DFT-r2SCAN run on Ho3CuSnS7 (P63) finished: bulk modulus K = 67 GPa
HSE06 + SOC run on La5O2NS4 (C2/m), holes finished: S (900 K, doping 1e+18 cm⁻³) = 660 μV/K, S (900 K, doping 1e+19 cm⁻³) = 461 μV/K, S (900 K, doping 1e+20 cm⁻³) = 260 μV/K, S (900 K, doping 1e+21 cm⁻³) = 44 μV/K
DFT-r2SCAN run on NbRh₃Al₂ (#123) finished: Nb 4d PDOS per atom integrated over occupied states = 4.1, occupied Nb 4d band center relative to the Fermi level = -2.34 eV, Rh 4d PDOS per atom integrated over occupied states = 8.4, occupied Rh 4d band center relative to the Fermi level = -3.03 eV, Al 3p PDOS per atom integrated over occupied states = 2.1, occupied Al 3p band center relative to the Fermi level = -4.23 eV
r2SCAN+U shifted to the HSE06 gap run on CrSnF₅ (#71) finished: optical absorption edge at 1 μm⁻¹ (direct transitions only) = 3.85 eV, calculated absorption onset energy minus bandgap = 0.10 eV, optical absorption edge at 10 μm⁻¹ (direct transitions only) = 4.45 eV, direct absorption coefficient at 589 nm = 0.00 per μm, photovoltaic efficiency limit of a 0.5 μm film from direct optical transitions = 0.1 %
r2SCAN+rVV10 run on lanthanum(111)/titanium nitride (001) interface finished: ideal work of separation = 1.97 J/m2, work of adhesion (limited to the metal's work of cohesion) = 1.70 J/m2, Young's contact angle = 0 °, interfacial separation = 2.55 Å
DFT-HSE06 run on NbWS4 (C2/m) finished: calculated bandgap energy = 0.00 eV
DFT-r2SCAN run on CaAg₃ (#166) finished: ΔHf = -0.22 eV per atom
DFT-PBEsol run on Sr₂Bi₃ (#12) finished: average DOS within approximately ±0.4 eV of the Fermi level = 0.409 states/eV per atom
DFT-r2SCAN run on DyP (Fm-3m) finished: bulk modulus K = 92 GPa
r2SCAN+rVV10 run on GaS (C2/m) finished: vertical distance between the top and bottom atoms of a layer = 5.04 Å, centre-to-centre layer separation in the crystal = 6.77 Å, closest atomic contact between neighboring layers = 3.58 Å
r2SCAN+rVV10 run on GeAsSe(001)/scandium oxide (100) finished: ideal work of separation = 0.78 J/m2, closest atomic contact across the interface = 1.78 Å, interface dipole = 0.68 eV
r2SCAN+rVV10 run on Cu₃Pd(P₂O₇)₂ (#2) finished: bulk modulus K = 62 GPa
r2SCAN + SOC run on ScFeNiP₂ (#119) finished: m_orb(Ni) for M ∥ c = 0.009 Bohr magnetons, nickel orbital moment m_orb for S ∥ a = 0.002 Bohr magnetons
DFT-r2SCAN run on Hf₄RhIn (#123) finished: lowest optical phonon frequency at Γ (imaginary shown as negative) = 55.55 cm-1
DFT-r2SCAN run on Co2TaAl (P4/mmm) finished: mean atomic volume = 13.2 Å³/atom
LDA (VWN) run on NiPtAl₂ (#123), sheared by +4.5% between the [100] and [001] axes finished: average DOS within approximately ±0.2 eV of the Fermi level = 0.413 states/eV per atom, ⟨vF⟩ = 6.641 10⁵ m/s